First-principles data

Compound & Space group & Case & Functional & Remark & E_surf [J m-2] \\
\hline
rhombohedral Ga4HgAs4S(11-20) slab & R3m & - & r2SCAN & - & 0.59 \\
cubic SnO2(311) slab & Pa-3 & - & r2SCAN+rVV10 & - & 1.82 \\
trigonal CaZn2Bi2 intermetallic & P-3m1 & (10-11) surface plane, 7.0 Å slab & vdW-DF3-opt1 & doubtful: it includes the strain energy of another functional's geometry & 0.34 \\
monoclinic BaSeF(11-2) slab & C2/m & - & r2SCAN & perhaps lowered by a distortion & 0.24 \\
MgZn2-type Na2K(10-12) slab & - & - & r2SCAN & - & 0.19 \\
rhombohedral bismuth scandium selenide BiScSe2(01-12) slab & R-3m & - & r2SCAN+rVV10 & - & 0.37 \\
γ-CuI(100) slab & F-43m & - & r2SCAN+rVV10 & - & 0.25 \\
rhombohedral BiBS3(0001) slab & R-3 & - & r2SCAN+rVV10 & - & 0.14 \\
monoclinic TiNiCu2 intermetallic & P21/m & (010) surface plane, 3.8 Å slab & r2SCAN & - & 1.92 \\
tetragonal strontium mercury chloride SrHgCl4(110) slab & I41/a & - & r2SCAN & - & 0.24 \\
hexagonal niobium cobalt phosphide Nb2Co12P7(21-31) slab & P-6 & - & r2SCAN & - & 2.11 \\
orthorhombic CuGeO3 & Pmma & (001) surface, ending in O over Ge and 2 O & r2SCAN+rVV10 & - & 0.39 \\
Na2MnGeO4 & Pc & (011) surface & r2SCAN+U & may be polar & 0.80 \\
Ruddlesden-Popper Ti3Ca4O10(100) slab & - & - & r2SCAN & - & 1.04 \\
rhombohedral thallium dysprosium telluride TlDyTe2(01-12) slab & R-3m & top layer Te, then TlDy & r2SCAN+rVV10 & - & 0.61 \\
CaRu2GeC & Cmcm & (112) surface, ending in Ru over Ge & r2SCAN & - & 1.36 \\
tetragonal IrCoNi2Al4 intermetallic & I4mm & (100) surface plane, 8.0 Å slab & HSE06 & doubtful: it includes the strain energy of another functional's geometry & 1.97 \\
cubic potassium bismuth selenide KBiSe2(210) slab & Fd-3m & - & r2SCAN+rVV10 & - & 0.40 \\
rhombohedral Al3Ga5SiO14(01-12) slab & R3 & - & r2SCAN & - & 1.50 \\
monoclinic MoCo intermetallic & P21/m & (10-2) surface plane & PBEsol & - & 2.97 \\
rhombohedral Hf2NiAl3 intermetallic & R-3m & (11-20) surface plane & r2SCAN & - & 2.06 \\
monoclinic CuBSe2(110) slab & C2/m & top layer a half-occupied layer of Cu, then B & r2SCAN & - & 0.33 \\
monoclinic zinc ruthenium oxide ZnRuO4(110) slab & P2/c & top layer 2 O, then ZnRu & r2SCAN & - & 0.63 \\
monoclinic Ca2SiO4(010) slab & P21/c & top layer Ca, then O, O, Ca and O & r2SCAN & - & 1.22 \\